NiNbO4 (P2/c)
functional: PBEsol
unit cell volume: 121.5 Å³
number of atoms in the cell: 12

Pb3Hf2O7 (I4/mmm)
functional: r2SCAN
unit cell volume (Z = 2): 357.8 Å³